CdO2Zn (space group P-4m2, tetragonal)
functional: DFT-PBEsol
volume of the unit cell: 55.58 Å³
number of formula units Z: 1

metallic silver
functional: EAM (force field)
unit cell volume: 68.40 Å³
number of atoms in the cell: 4

PbSe3SnZn (space group I4mm, tetragonal)
functional: PET-MAD-S 1.6 (machine-learned potential)
volume of the conventional unit cell (Z = 2): 314.9 Å³

Cu2NiO5W (space group C2, monoclinic)
functional: r²SCAN+U
unit-cell volume: 453.6 Å³
number of formula units Z: 4

Ba2OTe (space group P4/nmm)
functional: MS-B86bl
cell volume (8 atoms): 264.9 Å³
volume per atom: 33.12 Å³

AsClMg2 (space group R3m, rhombohedral)
functional: DFT-PBEsol
volume of the conventional unit cell (hexagonal axes): 311.0 Å³
number of formula units Z: 3

CoFe5Pd3Pt (space group Pmm2, orthorhombic)
functional: PET-OMat-S (machine-learned potential)
unit-cell volume: 133.8 Å³
number of atoms in the cell: 10

La2Si2Zn (space group P6_3/mmc, hexagonal)
functional: DFT-r2SCAN
unit-cell volume (Z = 2): 256.9 Å³
volume per atom: 25.69 Å³

HfIn3Se8Y3 (space group R-3m, rhombohedral)
functional: r²SCAN+rVV10
cell volume V (hexagonal axes): 1295 Å³
number of formula units Z: 3

γ′-GaNi3
functional: OFR2
unit cell volume (Z = 1): 43.81 Å³

lithium iodide (space group Cmcm, orthorhombic)
functional: DFT-PBEsol
unit cell volume: 236.3 Å³
number of atoms in the cell: 8
volume per atom: 29.54 Å³

BaLa2S4 (space group Fd-3m, cubic)
functional: DFT-PBEsol
unit cell volume (Z = 8): 1818 Å³